| Formula | Symmetry | Functional | Result |
|---|---|---|---|
| CaAlSn5 | P3 | r²SCAN | unit cell volume 1990 Å³; number of formula units Z 9; volume per atom 31.58 Å³ |
| La-Pt-Zn compound LaPt2Zn9 | #141 | r²SCAN | unit cell volume (Z = 4) 771.8 Å³ |
| Mg-Gd-Zn compound Mg4GdZn8 | #12 | PBE+U | unit cell volume 472.9 Å³; number of formula units Z 2 |
| eta-InCu2 | - | SevenNet-l3i5 (machine-learned potential) | unit cell volume (Z = 2) 92.58 Å³ |
| BaRh2Ge2 (barium rhodium germanide) | #139 | r2SCAN+rVV10 | unit cell volume 209.7 Å³; number of formula units Z 2 |
| Sr-Sc-In-Ga compound Sr4Sc4In3Ga | #107 | r²SCAN | unit cell volume 756.0 Å³; number of formula units Z 2 |
| MnK3O3I | #176 | r2SCAN+rVV10 | unit cell volume (16 atoms) 367.4 Å³ |
| BaZnO2 (barium zincate) | #62 | r²SCAN | unit cell volume (Z = 4) 261.0 Å³ |
| Ba2AsO4F | #14 | r²SCAN | unit cell volume (32 atoms) 589.4 Å³ |
| CoCaOS | #47 | GGA-PBE | unit cell volume (Z = 1) 66.84 Å³ |
| Pb2CdSnSe4 (lead cadmium tin selenide) | #160 | PBE0+SOC | unit cell volume (hexagonal axes) 651.1 Å³; number of formula units Z 3 |
| YB | P21/m | r2SCAN+D3(BJ) | unit cell volume (Z = 2) 72.60 Å³ |
| Mn-Co-Sn compound Mn2CoSn | #44 | r²SCAN | unit cell volume 120.6 Å³; number of formula units Z 2 |
| Lu3FeO6 (lutetium iron oxide) | #36 | GGA-PBEsol | unit cell volume (Z = 4) 496.2 Å³ |
| rhombohedral Sb2Se3 | R-3m | LDA | unit cell volume (hexagonal axes, 15 atoms) 383.9 Å³ |
| TaOSe | #65 | SevenNet-0 (machine-learned potential) | unit cell volume 198.5 Å³; number of formula units Z 4; volume per atom 16.54 Å³ |
| Sr2CaIn2As4 (strontium calcium indium arsenide) | #12 | PET-MAD-S 1.6 (machine-learned potential) | unit cell volume 490.2 Å³; number of formula units Z 2 |
| Nb-Mo compound Nb5Mo | #65 | GGA-PBEsol | unit cell volume (Z = 2) 204.5 Å³ |
| ZnGa2O2 (zinc gallium oxide) | #14 | r²SCAN | unit cell volume (80 atoms) 1144 Å³; volume per atom 14.30 Å³ |
| La2ThTe3 | Immm | r2SCAN+rVV10 | unit cell volume 392.9 Å³; number of atoms in the cell 12 |
| La2MnGaO6 | P21/c | r2SCAN+U+rVV10 | unit cell volume 237.8 Å³; number of formula units Z 2 |
| ScLuO3 | P3m1 | SevenNet-0 (machine-learned potential) | unit cell volume 60.13 Å³; number of formula units Z 1 |
| CrNiMo2B2 (chromium nickel molybdenum boride) | #30 | PET-OMat-S (machine-learned potential) | unit cell volume 257.3 Å³; number of formula units Z 4 |
| Ni2BeSi (nickel beryllium silicide) | #4 | GGA-PBE | unit cell volume 82.32 Å³; number of atoms in the cell 8; volume per atom 10.29 Å³ |